Computed values

Crystal & Space group & Theory & Unit cell volume [Å³] & Number of atoms in the cell & Volume per atom [Å³] \\
\hline
tetragonal ordered Si₀.₇₅Ge₀.₂₅O₂ & P-4 & r2SCAN meta-GGA & 180.2 & 12 & 15.01 \\